Simulation summary

DFT-r2SCAN predicts that NaZr8TaC8Sb2 (P3m1) has a cell volume of 299.8 Å³ and a number of atoms in the cell of 20.
MACE-MPA-0 (machine-learned potential) predicts that Ba2UCuO6 (I4/mmm) has a cell volume of 309.7 Å³ and a number of atoms in the cell of 20.
PBE+D3(BJ) gives Ga4N3P (P-6m2) a cell volume (Z = 1) of 141.3 Å³.
DFT-r2SCAN gives Sc6Pd5In (Immm) a cell volume of 446.2 Å³ and a number of atoms in the cell of 24.